Simulation summary

With r2SCAN+rVV10, we obtain for CoMnS2 in R3m a magnetic moment of 0.00 μB per atom.

Calculations on C2NV4 in P21/m with r2SCAN yield a magnetic moment of 0.00 μB per atom.

Calculations on CsFeF4 in P4/mmm with r2SCANh yield a magnetic moment of 0.00 μB per atom.

Calculations on CrCs4OsP4 in C2/m with r2SCAN+rVV10 yield a magnetic moment of 0.00 μB per atom.

Calculations on AuInTi2 in I4/mmm with r2SCAN yield a magnetic moment of 0.57 μB per atom.

Calculations on NbPbSe2 in P-6m2 with r2SCAN+rVV10 yield a magnetic moment of 0.00 μB per atom.

Calculations on Ge4Ta4Yb in P-1 with r2SCAN yield a magnetic moment of 0.00 μB per atom.

With r2SCAN+rVV10, we obtain for AuClSr in P4/nmm a magnetic moment of 0.00 μB per atom.

Calculations on AsCsO8V2 in P-3 with r2SCAN yield a magnetic moment of 0.00 μB per atom.

With r2SCAN, we obtain for LiPtSb in F-43m a magnetic moment of 0.00 μB per atom.

With r2SCAN, we obtain for LiO6OsW in R3 a magnetic moment of 0.00 μB per atom.

Calculations on KLaNb4O12 in Amm2 with r2SCAN yield a magnetic moment of 0.00 μB per atom.